| Formula | Space group | Method | Result |
|---|---|---|---|
| PtIrCu<sub>2</sub>Al<sub>2</sub> | Fmm2 | LDA | unit-cell volume 330.6 Å³; number of atoms in the cell 24; volume per atom 13.77 Å³ |
| GaAlP<sub>2</sub> | Pm | PBEsol | unit-cell volume 324.6 Å³; number of formula units Z 4 |
| KAcSiS<sub>4</sub> | P2<sub>1</sub>/m | HSEsol | unit-cell volume 369.7 Å³; number of atoms in the cell 14; volume per atom 26.41 Å³ |
| Au | R-3m | r2SCAN | unit-cell volume (hexagonal axes) 158.3 Å³; number of atoms in the cell 9; volume per atom 17.59 Å³ |
| Rh<sub>2</sub>In<sub>3</sub> | P-3m1 | r2SCAN | unit-cell volume (5 atoms) 95.82 Å³ |
| rhombohedral Bi<sub>2</sub>Se<sub>3</sub> | R-3m | PBE+D3(BJ) | unit-cell volume (hexagonal axes, Z = 3) 422.9 Å³; volume per atom 28.19 Å³ |
| monoclinic ULi5S5 | C2/m | r2SCAN | unit-cell volume (22 atoms) 440.9 Å³ |
| Ge3Si7 | Imm2 | PBE | unit-cell volume (20 atoms) 427.5 Å³; volume per atom 21.38 Å³ |
| AgTa<sub>3</sub>S<sub>6</sub> | P321 | r2SCAN+rVV10 | unit-cell volume 408.6 Å³; number of formula units Z 2; volume per atom 20.43 Å³ |
| ZrTi<sub>3</sub>N<sub>4</sub> | I4/mmm | PET-MAD-S 1.6 (machine-learned potential) | unit-cell volume (16 atoms) 164.5 Å³; volume per atom 10.28 Å³ |
| Ga<sub>2</sub>Te<sub>3</sub> | I4<sub>1</sub>md | PET-OMat-S (machine-learned potential) | unit-cell volume (20 atoms) 745.0 Å³ |
| PtSiAs | Pbca | r2SCAN | unit-cell volume 413.3 Å³; number of atoms in the cell 24 |
| Ta<sub>2</sub>O<sub>5</sub> | Cm | MACE-MPA-0 (machine-learned potential) | unit-cell volume (Z = 6) 555.0 Å³; volume per atom 13.21 Å³ |
| InAlZn<sub>2</sub> | P4/mmm | PET-OMAD-S (machine-learned potential) | unit-cell volume (4 atoms) 70.31 Å³ |
| Eu2RhPd | Amm2 | PBE | unit-cell volume (Z = 2) 192.2 Å³; volume per atom 24.02 Å³ |
| Hf<sub>5</sub>Os<sub>4</sub>Co | P4/mmm | PBEsol | unit-cell volume 164.4 Å³; number of atoms in the cell 10 |
| GaB<sub>3</sub>N<sub>2</sub>P<sub>2</sub> | P3m1 | rev-vdW-DF2 | unit-cell volume 113.0 Å³; number of formula units Z 1 |
| ZrRu<sub>3</sub>Al<sub>2</sub> | P-3m1 | SCAN | unit-cell volume (12 atoms) 174.0 Å³ |
| CoNi3GeSi3 | Pm | PBEsol | unit-cell volume 96.24 Å³; number of atoms in the cell 8 |
| CsMg2Cd2As3 | P4mm | r2SCAN | unit-cell volume (8 atoms) 220.0 Å³; volume per atom 27.50 Å³ |
| Ga<sub>4</sub>NPAs<sub>2</sub> | P-42m | PBEsol | unit-cell volume (Z = 1) 149.9 Å³ |
| C<sub>4</sub>H<sub>8</sub>N<sub>10</sub>O<sub>8</sub> | P-1 | SevenNet-0+D3(BJ) (machine-learned potential) | unit-cell volume (30 atoms) 296.6 Å³ |
| InGa<sub>2</sub>BAs<sub>4</sub> | Pm | HISS | unit-cell volume (Z = 1) 170.3 Å³; volume per atom 21.29 Å³ |
| B20 NiSi | P213 | PET-MAD-S 1.6 (machine-learned potential) | unit-cell volume (8 atoms) 89.34 Å³; volume per atom 11.17 Å³ |
| Ti<sub>4</sub>C<sub>2</sub>PSe | P-6m2 | LDA | unit-cell volume 98.71 Å³; number of formula units Z 1; volume per atom 12.34 Å³ |
| CsNaS | P4/nmm | r2SCAN+rVV10 | unit-cell volume (6 atoms) 177.1 Å³; volume per atom 29.51 Å³ |
| Nb<sub>3</sub>Ru<sub>4</sub>Cu | I4/mmm | HSE06 | unit-cell volume 237.9 Å³; number of formula units Z 2 |
| ZrTiAs | I4/mmm | r2SCAN | unit-cell volume (Z = 4) 212.4 Å³; volume per atom 17.70 Å³ |
| SrGaAlTe<sub>4</sub> | P4/nbm | r2SCAN+D3(BJ)-ATM | unit-cell volume (Z = 2) 459.7 Å³; volume per atom 32.84 Å³ |
| AcN | P6<sub>3</sub>mc | r2SCAN | unit-cell volume 99.80 Å³; number of formula units Z 2; volume per atom 24.95 Å³ |
| PtCo<sub>2</sub>Cu<sub>2</sub>Al<sub>5</sub> | C2/m | r2SCAN | unit-cell volume 269.6 Å³; number of atoms in the cell 20; volume per atom 13.48 Å³ |
| Sr2FeRh2 | C2/c | r2SCAN | unit-cell volume 457.8 Å³; number of atoms in the cell 20 |